First-principles data

Q: What does r2SCAN+rVV10 give for orthorhombic As1 La4 Se3 (Cmmm, No. 65) (remark: metallic, and in good metals electrons carry most of the heat)?
A: The B/G ratio is 1.87, the speed of longitudinal sound waves is 4.48 km s⁻¹, the transverse speed of sound is 2.51 km s⁻¹, the mean sound speed is 2.79 km s⁻¹, the Debye temperature θ<sub>D</sub> is 272 K and the minimum lattice contribution to the thermal conductivity is 0.57 W/mK.

Q: What does DFT (r2SCAN) give for orthorhombic Ca<sub>5</sub>Al<sub>6</sub>O<sub>14</sub> (pentacalcium trialuminate) (Cmc2<sub>1</sub>, No. 36)?
A: The B/G ratio is 2.26, the speed of longitudinal sound waves is 7.64 km s⁻¹, the transverse speed of sound is 4.03 km s⁻¹, the mean sound speed is 4.50 km s⁻¹, the Debye temperature θ<sub>D</sub> is 574 K and the minimum lattice contribution to the thermal conductivity is 1.6 W/mK.